rev-vdW-DF2 run on tetragonal BFeY [P4/nmm, #129] finished: total magnetic moment per formula unit = 0.74 μB